* CaF2 in Fm-3m, H migration by the interstitial mechanism, fluorite-type, charge +1: HSE06 barrier to long-range migration in three dimensions 0.52 eV